First-principles data

Ag2Si4BiAs5 (No. 1) was studied in PET-OMAD-S (machine-learned potential), where its unit-cell volume equals 279.6 Å³ and its number of atoms in the cell equals 12. NaLi2AlF6 (R-3) was studied in GGA-PBEsol, where its unit-cell volume (hexagonal axes) equals 316.5 Å³ and its number of atoms in the cell equals 30. Within r²SCAN, Y5Ni3 intermetallic (No. 63) is found to have a unit-cell volume (Z = 4) of 753.9 Å³. Within r2SCAN+rVV10, Tl4CaTe3 (thallium calcium telluride) (No. 140) is found to have a unit-cell volume of 1018 Å³ and a number of atoms in the cell of 32. CuGaCl4 (copper gallium chloride) (No. 112) was studied in r²SCAN, where its unit-cell volume equals 1293 Å³ and its number of atoms in the cell equals 24. Sc2MoS (scandium molybdenum sulfide) (No. 166) was studied in LDA, where its unit-cell volume (hexagonal axes) equals 207.8 Å³, its number of formula units Z equals 3 and its volume per atom equals 17.31 Å³. Within r2SCAN+rVV10, AgUVO6 (P21/c) is found to have a unit-cell volume (Z = 4) of 495.4 Å³. SiSn (No. 225) was studied in GFN1-xTB (tight binding), where its unit-cell volume equals 157.1 Å³, its number of formula units Z equals 4 and its volume per atom equals 19.64 Å³.